Rh3InPbS2 (R-3m) was studied in r²SCAN+SOC (remark: The undoped crystal's own electrons and holes change the coefficient by 10 μV/K or more up to 10²¹ per cm³ at 300 K, up to 10²¹ at 600 K and up to 10²¹ at 900 K, and the second set's often at heavier doping and lower temperature too. Those values, of which some even have their sign reversed, hang on the overlap, and on giving electrons and holes the same relaxation time. r2SCAN can close a real gap. HSE06 gives these bands no gap), where its undoped Seebeck coefficient at 300 K equals -15 μV/K, its undoped Seebeck coefficient at 600 K equals -12 μV/K and its undoped Seebeck coefficient at 900 K equals -4 μV/K.
Within r²SCAN+SOC, Hg3Te2S (Cmc21) (remark: The undoped crystal's own electrons and holes change the coefficient by 10 μV/K or more up to 10¹⁹ per cm³ at 300 K, up to 10²⁰ at 600 K and up to 10²⁰ at 900 K, and the second set's often at heavier doping and lower temperature too. Those values, of which some even have their sign reversed, hang on the gap, and on giving electrons and holes the same relaxation time. r2SCAN usually makes a gap too narrow) is found to have an undoped thermopower at 300 K with ∇T along a of -85 μV/K, an undoped thermopower at 600 K with ∇T along a of -78 μV/K, an undoped thermopower at 900 K with ∇T along a of -75 μV/K, an intrinsic S_bb(300 K) of -72 μV/K, an intrinsic S_bb(600 K) of -68 μV/K and an intrinsic S_bb(900 K) of -64 μV/K.
BiInS2 (C2/c) was studied in r²SCAN+SOC (remark: The undoped crystal's own electrons and holes change the coefficient by 10 μV/K or more up to 10²¹ per cm³ at 300 K, up to 10²¹ at 600 K and up to 10²¹ at 900 K, and the second set's often at heavier doping and lower temperature too. Those values, of which some even have their sign reversed, hang on the overlap, and on giving electrons and holes the same relaxation time. r2SCAN can close a real gap. HSE06 gives these bands no gap), where its 900 K undoped thermopower along the axis of third-highest σ equals -28 μV/K.
Ag2MgSnTe4 (I-4) was studied in r²SCAN+SOC (remark: The undoped crystal's own electrons and holes change the coefficient by 10 μV/K or more up to 10¹⁸ per cm³ at 600 K and up to 10¹⁹ at 900 K, and the second set's often at heavier doping and lower temperature too. Those values, of which some even have their sign reversed, hang on the gap, and on giving electrons and holes the same relaxation time. r2SCAN usually makes a gap too narrow. HSE06 gives these bands a gap of 0.89 eV), where its undoped thermopower at 300 K with ∇T along a equals -550 μV/K, its undoped thermopower at 600 K with ∇T along a equals -240 μV/K, its undoped thermopower at 900 K with ∇T along a equals -141 μV/K, its intrinsic Seebeck coefficient along the c axis at 300 K equals -434 μV/K, its intrinsic Seebeck coefficient along the c axis at 600 K equals -164 μV/K and its intrinsic Seebeck coefficient along the c axis at 900 K equals -32 μV/K.
Within HSE06+SOC, Rb2TeSe4 (C2/m) is found to have an intrinsic Seebeck coefficient along the direction of highest electrical conductivity at 900 K of -780 μV/K, a Seebeck coefficient S of the undoped material at 900 K along the axis of second-highest conductivity of 694 μV/K and a 900 K undoped thermopower along the axis of third-highest σ of 259 μV/K.
iron trigallide (FeGa3) (P42/mnm) was studied in r²SCAN+SOC (remark: The undoped crystal's own electrons and holes change the coefficient by 10 μV/K or more up to 10¹⁹ per cm³ at 600 K and up to 10²⁰ at 900 K, and the second set's often at heavier doping and lower temperature too. Those values, of which some even have their sign reversed, hang on the gap, and on giving electrons and holes the same relaxation time. HSE06 gives these bands a gap of 0.94 eV), where its undoped Seebeck coefficient at 300 K equals -86 μV/K, its undoped Seebeck coefficient at 600 K equals 0 μV/K and its undoped Seebeck coefficient at 900 K equals -49 μV/K.
BaYAuTeSe2 (Cmcm) was studied in r²SCAN+SOC (remark: The undoped crystal's own electrons and holes change the coefficient by 10 μV/K or more up to 10¹⁸ per cm³ at 900 K, and the second set's often at heavier doping and lower temperature too. Those values hang on the gap, and on giving electrons and holes the same relaxation time. r2SCAN usually makes a gap too narrow. HSE06 gives these bands a gap of 1.43 eV), where its undoped Seebeck coefficient at 600 K equals 172 μV/K and its undoped Seebeck coefficient at 900 K equals 78 μV/K.
Within r²SCAN+SOC, AgCoS2 (R-3m) (remark: The undoped crystal's own electrons and holes change the coefficient by 10 μV/K or more up to 10¹⁹ per cm³ at 600 K and up to 10²⁰ at 900 K, and the second set's often at heavier doping and lower temperature too. Those values, of which some even have their sign reversed, hang on the gap, and on giving electrons and holes the same relaxation time. r2SCAN usually makes a gap too narrow. HSE06 gives these bands a gap of 1.23 eV) is found to have an undoped thermopower at 300 K with ∇T along a of -779 μV/K, an undoped thermopower at 600 K with ∇T along a of -418 μV/K, an undoped thermopower at 900 K with ∇T along a of -308 μV/K, an intrinsic Seebeck coefficient along the c axis at 300 K of -574 μV/K, an intrinsic Seebeck coefficient along the c axis at 600 K of -377 μV/K and an intrinsic Seebeck coefficient along the c axis at 900 K of -313 μV/K.
Ge3As2Se6 (R-3m) was studied in r²SCAN+SOC (remark: The undoped crystal's own electrons and holes change the coefficient by 10 μV/K or more up to 10¹⁹ per cm³ at 600 K and up to 10²⁰ at 900 K, and the second set's often at heavier doping and lower temperature too. Those values hang on the gap, and on giving electrons and holes the same relaxation time. r2SCAN usually makes a gap too narrow. HSE06 gives these bands a gap of 0.54 eV), where its undoped thermopower at 300 K with ∇T along a equals -14 μV/K and its undoped thermopower at 900 K with ∇T along a equals -7 μV/K.
ZnAu2O4 (I41/a) was studied in r²SCAN+SOC, where its undoped thermopower at 900 K with ∇T along a equals 803 μV/K and its intrinsic Seebeck coefficient along the c axis at 900 K equals -838 μV/K.
Within r²SCAN+SOC, 2H-molybdenum(IV) selenide (remark: The undoped crystal's own electrons and holes change the coefficient by 10 μV/K or more up to 10¹⁸ per cm³ at 900 K, and the second set's often at heavier doping and lower temperature too. Those values hang on the gap, and on giving electrons and holes the same relaxation time. r2SCAN usually makes a gap too narrow. HSE06 gives these bands a gap of 1.46 eV) is found to have an undoped thermopower at 600 K with ∇T along a of -121 μV/K and an undoped thermopower at 900 K with ∇T along a of -31 μV/K.
GeTeSe (Immm) was studied in r²SCAN+SOC (remark: The undoped crystal's own electrons and holes change the coefficient by 10 μV/K or more up to 10²¹ per cm³ at 300 K, up to 10²¹ at 600 K and up to 10²¹ at 900 K, and the second set's often at heavier doping and lower temperature too. Those values hang on the overlap, and on giving electrons and holes the same relaxation time. r2SCAN can close a real gap), where its undoped Seebeck coefficient at 300 K equals 6 μV/K, its undoped Seebeck coefficient at 600 K equals 6 μV/K and its undoped Seebeck coefficient at 900 K equals 4 μV/K.
Zr2TiNi2Pd2As4 (Pm) was studied in r²SCAN+SOC (remark: The undoped crystal's own electrons and holes change the coefficient by 10 μV/K or more up to 10²⁰ per cm³ at 300 K, up to 10²¹ at 600 K and up to 10²¹ at 900 K, and the second set's often at heavier doping and lower temperature too. Those values, of which some even have their sign reversed, hang on the overlap, and on giving electrons and holes the same relaxation time. r2SCAN can close a real gap. HSE06 gives these bands no gap), where its intrinsic Seebeck coefficient along the direction of highest electrical conductivity at 300 K equals 7 μV/K, its intrinsic Seebeck coefficient along the direction of highest electrical conductivity at 600 K equals 28 μV/K, its intrinsic Seebeck coefficient along the direction of highest electrical conductivity at 900 K equals 35 μV/K, its Seebeck coefficient S of the undoped material at 300 K along the axis of second-highest conductivity equals -15 μV/K, its Seebeck coefficient S of the undoped material at 600 K along the axis of second-highest conductivity equals -35 μV/K and its Seebeck coefficient S of the undoped material at 900 K along the axis of second-highest conductivity equals -40 μV/K.
Within r²SCAN+SOC, ordered Mg0.5Cd0.5Te (R3m) is found to have an undoped thermopower at 900 K with ∇T along a of -569 μV/K and an intrinsic Seebeck coefficient along the c axis at 900 K of -701 μV/K.
Within r²SCAN+SOC, Sn2TeS6 (P-31m) (remark: The undoped crystal's own electrons and holes change the coefficient by 10 μV/K or more up to 10¹⁸ per cm³ at 900 K, and the second set's often at heavier doping and lower temperature too. Those values hang on the gap, and on giving electrons and holes the same relaxation time. r2SCAN usually makes a gap too narrow. HSE06 gives these bands a gap of 1.36 eV) is found to have an undoped thermopower at 600 K with ∇T along a of -393 μV/K, an undoped thermopower at 900 K with ∇T along a of -277 μV/K, an intrinsic Seebeck coefficient along the c axis at 600 K of 194 μV/K and an intrinsic Seebeck coefficient along the c axis at 900 K of 189 μV/K.
Within HSE06+SOC, AlGeTe (R-3m) is found to have an undoped thermopower at 600 K with ∇T along a of -882 μV/K, an undoped thermopower at 900 K with ∇T along a of -580 μV/K, an intrinsic Seebeck coefficient along the c axis at 600 K of 603 μV/K and an intrinsic Seebeck coefficient along the c axis at 900 K of 379 μV/K.